Calculated properties

Crystal  Space group  Case  Method  Remark  Result
Zn₃Fe₂(SeO₃)₆  P2₁/c  -  r²SCAN+U  -  C44 32.5 GPa; C55 25.4 GPa; C66 29.1 GPa; C15 -4.7 GPa; C25 8.3 GPa; C35 -6.7 GPa
Bi2OSe2  P4/nmm  carriers: holes  HSE06  -  hole mass mh along the lowest-mass direction with the HSE06 hybrid functional 0.11 m_0; assured DOS mass md* for holes from HSE06 0.99 m_0; valence-band Nv*K* at the HSE06 level 14.1; assured valence-band Fermi surface complexity factor Nv*K* from HSE06 14.1; minimum vertical separation between the two highest valence bands near the VBM (HSE06) 0.14 eV
Ag₂CuSbTe₄  I4̄  -  PBEsol  -  ΔEf 0.01 eV/atom
La2ZnNiO6  R-3  -  r²SCAN+U  -  average volume per atom 11.5 Å3/atom
SrInBr₂Cl  P2₁/m  -  r²SCAN+rVV10  -  In quadrupolar coupling constant CQ (absolute value) 72.1 MHz; position of the highest-frequency peak in the indium NQR spectrum 11.4 MHz; Vzz at the Cl nucleus -0.86 ×10²¹ V/m²; asymmetry parameter of the electric field gradient at Cl 0.64; Cl quadrupolar coupling constant CQ (absolute value) 1.71 MHz; position of the highest-frequency peak in the chlorine NQR spectrum 0.911 MHz
Dy₅AsSe₅  C2/m  -  r2SCAN  -  λ⟨ω²⟩ (r2SCAN) 67 meV²; ω_log (r2SCAN) 13.6 meV; thermodynamic critical field Hc at 0 K 0 mT
LaCuO₃  P2₁/c  neutral missing La atom, 40-atom supercell, referenced to the pure elements  HSE06  doubtful: the cell isn't fully relaxed  E_f 13.37 eV
Tl2HoYSe4  P2/m  -  r²SCAN+rVV10  -  average volume per atom 28.3 Å3/atom